Calculated properties

* Br6 Na3 Yb1 in C2, no. 5: r2SCAN+rVV10 unit cell volume (Z = 2) 591.6 Å³
* N1 O2 Zr6 in Pnnm, no. 58: MACE-MPA-0 (machine-learned potential) unit cell volume 290.5 Å³, number of formula units Z 2
* Bi1 Na1 in P4/mmm, no. 123: r2SCAN+rVV10 unit cell volume 55.46 Å³, number of atoms in the cell 2, volume per atom 27.73 Å³
* Al1 In1 O6 Zn3 in R3m, no. 160: LAK unit cell volume (hexagonal axes, 33 atoms) 389.7 Å³
* Ag1 Au1 B1 Ga1 O4 in I-4, no. 82: GGA-PBEsol unit cell volume 180.1 Å³, number of formula units Z 2
* Al1 V3 in Cmcm, no. 63: GGA-PBEsol unit cell volume 215.2 Å³, number of atoms in the cell 16
* Co3 Si5 in R-3m, no. 166: r²SCAN unit cell volume (hexagonal axes) 286.1 Å³, number of atoms in the cell 24
* Ca4 Se5 Sr1 in I4/mmm, no. 139: vdW-DF-cx unit cell volume (20 atoms) 529.0 Å³
* Rh3 Sc2 Ti1 in P4/mmm, no. 123: GGA-PBEsol unit cell volume (6 atoms) 93.70 Å³, volume per atom 15.62 Å³
* CaLa2SnO6 in R-3: r2SCANh unit cell volume (hexagonal axes, Z = 3) 431.7 Å³
* N2 S1 Se1 Ta2 in P4mm, no. 99: GGA-PBE unit cell volume 80.54 Å³, number of atoms in the cell 6
* Na in P63/mmc: r²SCAN unit cell volume (2 atoms) 75.45 Å³
* Ba1 F10 Sc2 Sr1 in C2, no. 5: GGA-PBEsol unit cell volume (28 atoms) 499.9 Å³
* SiGe3 in P-6m2: GGA-PBE unit cell volume 183.7 Å³, number of formula units Z 2
* Mo2 Te8 Ti1 W1 in Pm, no. 6: rev-vdW-DF2 unit cell volume (12 atoms) 316.7 Å³
* GaAl3N3As in P3m1: r²SCAN unit cell volume 105.3 Å³, number of formula units Z 1
* I1 N3 Rb2 in P4/mbm, no. 127: GGA-PBEsol unit cell volume (Z = 2) 308.4 Å³
* Mg2Ti2Zr in I4/mmm: HSE06 unit cell volume (Z = 2) 204.1 Å³
* P8 Si5 Sn1 in Pm, no. 6: PET-MAD-S 1.6 (machine-learned potential) (remark: doubtful: the cells may differ in a second way, such as a distortion that only some of them made, so their differences needn't come from the stated change) unit cell volume 318.8 Å³, number of atoms in the cell 14
* C2 Cr3 in Pnma, no. 62: B3LYP unit cell volume (20 atoms) 189.0 Å³
* In1 P2 Tl1 in P-4m2, no. 115: r2SCAN+rVV10 unit cell volume 105.3 Å³, number of atoms in the cell 4
* Ba1 O6 Sr1 Ti2 in Cm, no. 8: MACE-MPA-0 (machine-learned potential) unit cell volume 258.0 Å³, number of atoms in the cell 20
* Bi3 Ge4 Sb1 Te10 in Pm, no. 6: r²SCAN unit cell volume (Z = 1) 598.8 Å³
* Be1 Ir1 Li1 Si1 in F-43m, no. 216: GGA-PBE unit cell volume 185.6 Å³, number of atoms in the cell 16
* Cd3 Ge1 In2 O8 in Cm, no. 8: LDA unit cell volume (28 atoms) 368.7 Å³
* scheelite-type DyVO4: r²SCAN unit cell volume 281.8 Å³, number of formula units Z 4
* Mo1 S1 Se1 in P-6m2, no. 187: optB88-vdW unit cell volume (Z = 2) 120.0 Å³
* F2 K1 Li1 in C2/c, no. 15: r²SCAN unit cell volume 451.5 Å³, number of atoms in the cell 32, volume per atom 14.11 Å³
* Ti3SiO8 in P-4m2: LDA unit cell volume 261.2 Å³, number of atoms in the cell 12
* MgGa2SiP4 in I-42m: r2SCAN+D3(BJ)-ATM unit cell volume (16 atoms) 325.9 Å³
* B19 TiPt in Pmma, no. 51: LAK unit cell volume 63.27 Å³, number of atoms in the cell 4
* O6 Sr1 Ta2 in C2/m, no. 12: MS-B86bl unit cell volume 273.6 Å³, number of formula units Z 2